Q: What does r2SCAN+D3(BJ) give for triclinic C6H16Al2Cl4N2 (space group P-1)?
A: The electron effective mass is 1.00 m_e.

Q: What does r2SCAN+rVV10 give for triclinic C13H13F2NO5 (space group P-1)?
A: The electron effective mass is 12.00 m_e.

Task: estimate the rVV10 result for rhombohedral SnTiHfS6 (space group R3) (remark: doubtful: the gap is so narrow that the bands may be inverted).
Answer: electron effective mass 0.86 m_e

Task: estimate the DFT (r2SCAN) result for rhombohedral CsPF6 (space group R-3m).
Answer: electron effective mass 0.58 m_e

Q: What does r2SCAN+rVV10 give for monoclinic Cd2SrRb2Te4 (space group C2/m)?
A: The electron effective mass is 0.32 m_e.

Q: What does r2SCAN+U give for rhombohedral SnCr2SrO6 (space group R3)?
A: The electron effective mass is 0.70 m_e.

Q: What does r2SCAN+D3(BJ) give for monoclinic Ti2ZrSe3H3I3 (space group Cm) (remark: doubtful)?
A: The electron effective mass is 1.05 m_e.

Task: estimate the r2SCAN+U result for trigonal UNiPbO6 (space group P312).
Answer: electron effective mass 1.80 m_e

Task: estimate the DFT (PBEsol) result for AgMg2AlSe4 (space group I-42m).
Answer: electron effective mass 0.16 m_e

Q: What does DFT (LDA) give for trigonal LuBaO6Br (space group P312)?
A: The electron effective mass is 0.60 m_e.

Q: What does DFT (PBEsol) give for tetragonal Na3SiH7 (space group P4/mbm)?
A: The electron effective mass is 0.50 m_e.

Q: What does r2SCAN+rVV10 give for monoclinic C11H9F2NO3 (space group P21)?
A: The electron effective mass is 16.00 m_e.